Simulation summary

Task: estimate the DFT-r2SCAN result for YSc2Ru [Immm].
Answer: lightness in the CIE L*a*b* color space 75, CIELAB a* -4, color parameter b* -1 and chroma C* 4

Q: What does HSE06 + SOC give for electrons in the conduction band of La3ZnAlS7 [P63]?
A: The (PF/τ)_max (300 K) is 10 ×10¹⁰ W/(m K² s), the (PF/τ)_max (600 K) is 17 ×10¹⁰ W/(m K² s) and the (PF/τ)_max (900 K) is 21 ×10¹⁰ W/(m K² s).

Task: estimate the DFT-r2SCAN result for Ba2NbO(PO4)2F [P21].
Answer: ⟨V_Bader⟩(Ba) 24.9 Å^3, ⟨V_Bader⟩(Nb) 9.0 Å^3, ⟨V_Bader⟩(P) 2.9 Å^3, ⟨V_Bader⟩(O) 16.5 Å^3 and ⟨V_Bader⟩(F) 16.0 Å^3

Task: estimate the DFT-r2SCAN result for Rh10GeAs4 [R-3m].
Answer: absorptive part of the interband relative permittivity at 3 eV 9.7 and absorptive part of the interband relative permittivity at 5 eV 10

Q: What does DFT-r2SCAN give for Au6Ga2Ge [C2/m]?
A: The formation energy is -0.01 eV per atom.

Q: What does r2SCAN+rVV10 give for pilsenite (Bi4Te3) (remark: metallic, and in good metals electrons carry most of the heat)?
A: The B/G is 1.66, the longitudinal sound velocity vL is 2.81 km s⁻¹, the vt is 1.62 km s⁻¹, the average speed of sound is 1.80 km s⁻¹, the ΘD is 165 K and the minimum lattice thermal conductivity is 0.32 W m-1 K-1.

Q: What does r2SCAN+rVV10 give for VN(100) (Fm-3m)/GaN(100) (F-43m)?
A: The minimum interfacial distance is 1.69 Å and the interface dipole Δ is -3.57 eV.

Task: estimate the DFT-HSE06 result for ZnMnTi2O6 [R3].
Answer: maximum absolute site-projected moment within Mn spheres 4.17 Bohr magnetons

Task: estimate the DFT-r2SCAN result for CaSnF6 [R-3].
Answer: effective hole mass parallel to the ab plane 16 m₀ and hole effective mass along the c axis 15 m₀

Task: estimate the DFT-r2SCAN result for ScTiO [P4/nmm].
Answer: resistivity × MFP, worst axis 33.0 ×10⁻¹⁶ Ω m²

Task: estimate the DFT-r2SCAN result for CaGe7N10 [Pc].
Answer: formation energy -0.23 eV per atom

As measured, SrS (Fm-3m) has a formation enthalpy of -452.3 kJ/mol (298 K).
Task: estimate the LAK result for rock-salt SrS [Fm-3m].
Answer: formation energy -2.45 eV per atom

Q: What does r2SCAN shifted to the HSE06 gap give for SrPtWO6 [P312]?
A: The static index of refraction (electronic only) is 2.18, the electronic part of the relative permittivity (εel) is 4.75, the refractive index at 589 nm is 2.27, the long-wavelength Δn is 0.241, the refractive-index anisotropy at 589 nm is 0.285 and the Abbe value is 16.

Task: estimate the r2SCAN with HSE06 band edges result for the Cl_O defect in BaAu2O4 [I41/a] (remark: further charges may be stable).
Answer: charge-state transition level (+/0) referenced to the VBM 2.15 eV and charge-state transition level (+/0) under the CBM 0.95 eV

Q: What does DFT-r2SCAN give for La5Si3 on top of Si(111), with segregated B?
A: The energy per unit interface area is 0.08 J/m2.

Task: estimate the DFT-r2SCAN result for Y4C2BiSb [P-6m2].
Answer: main component Vzz of the EFG tensor at Sb -33.7 ×10²¹ V/m², antimony electric field gradient (EFG) asymmetry parameter 0.00, absolute value of the nuclear quadrupole coupling constant of antimony 442 MHz and frequency of the uppermost Sb NQR line 133 MHz

Task: estimate the DFT-r2SCAN result for Li2Au5Cd [I4/mmm].
Answer: Au 5d projected DOS at the Fermi level (states/eV per Au atom) 0.099 and Cd 4d projected DOS at the Fermi level (states/eV per Cd atom) 0.009

Q: What does SOGGA11 give for Na2RhO2F [P-3m1]?
A: The frequency of the lowest Γ-point optical mode (negative values denote imaginary frequencies) is 104.9 cm-1, the direction-averaged optical dielectric constant is 4.564, the polarization-averaged long-wavelength refractive index is 2.136 and the birefringence n∥ − n⊥ relative to the optic axis is -0.834.

Q: What does DFT-r2SCAN give for ZrMnZn11 [C2/m]?
A: The shortest Zn–Zn bond length is 2.52 Å, the Mn–Zn nearest-neighbor distance is 2.54 Å and the Zr–Zn nearest-neighbor distance is 3.01 Å.

Task: estimate the HSE06 + SOC result for hole carriers in Ag2GeSiTe4 [Fmm2].
Answer: thermoelectric power at 600 K and a carrier density of 1e+18 cm⁻³ 383 uV/K, thermoelectric power at 600 K and a carrier density of 1e+19 cm⁻³ 333 uV/K, thermoelectric power at 600 K and a carrier density of 1e+20 cm⁻³ 177 uV/K and thermoelectric power at 600 K and a carrier density of 1e+21 cm⁻³ 86 uV/K

Q: What does r2SCAN+rVV10 shifted to the HSE06 gap give for Rb8Bi2Se [Immm]?
A: The refractive index along the a axis at 589 nm is 3.05, the refractive index along the b axis at 589 nm is 3.23 and the n (E ∥ c, λ = 589 nm) is 2.91.

Q: What does DFT-r2SCAN give for PrRuSi [P4/nmm]?
A: The density of states within about 0.2 eV of the Fermi energy is 0.660 states/eV per atom.

Task: estimate the r2SCAN+rVV10 result for Ti(HPO4)2·H2O [P21/c].
Answer: calculated bandgap energy 3.58 eV

Q: What does r2SCAN+rVV10 with HSE06 band edges give for the Cu_Be defect in K4BeP2 [R-3m] (remark: further charges may be stable)?
A: The unpaired-spin count for q = 0 is 1 and the unpaired-spin count for q = -1 is 0.00.

Q: What does DFT-r2SCAN give for Zn5STe4 [I-4m2]?
A: The frequency of the lowest Γ-point optical mode (negative values denote imaginary frequencies) is 45.21 cm-1, the isotropic average of the lattice thermal conductivity tensor at 300 K is 9.563 W m-1 K-1, the κ_lat ⊥ c at 300 K is 10.80 W m-1 K-1 and the orientation-averaged phonon thermal conductivity at 300 K for isotopically pure material is 9.846 W m-1 K-1.

Task: estimate the r2SCAN with HSE06's shift result for a-Al28Mg9.5Si3.7O58.8 (remark: a learned potential made the glass).
Answer: calculated optical band gap (Tauc) 5.405 eV and refractive index at 633 nm 1.658

Task: estimate the r2SCAN+rVV10 result for AgNiPS4 [P1].
Answer: density 4.09 g/cm^3, decomposition energy (negative if stable) 44 meV per atom, cohesive energy Ec 3.74 eV per atom and DOS at the Fermi level 0.13 per eV per atom

Q: What does DFT-r2SCAN give for yttrium borate (YBO3) [P-1] (at 300 K)?
A: The median mean free path (MFP) of heat-conducting phonons is 17 nm, the median group velocity of heat-carrying phonons is 3.3 km s⁻¹ and the median lifetime of the phonons responsible for heat conduction is 3.9 ps.

Q: What does BEEF-vdW give for ScPd2In7 [I4/mmm]?
A: The density of states within about 0.2 eV of the Fermi energy is 0.327 states/eV per atom.

Experimentally, GaAs (phase not stated) has a bulk modulus of 76.7 GPa (78 K, adiabatic).
Task: estimate the DFT-r2SCAN result for SC16 gallium arsenide.
Answer: bulk modulus 68 GPa

Q: What does r2SCAN+rVV10 give for Fr4O5Te [I4]?
A: The effective hole mass parallel to the ab plane is 31 m₀.

Q: What does r2SCAN with hybrid band edges give for amorphous Ga0.7Zr0.3O1.41N0.16 on GaN (remark: a learned potential made the glass)?
A: The valence-band offset ΔEv (barrier for holes from GaN into Ga0.7Zr0.3O1.41N0.16) is 0.609 eV.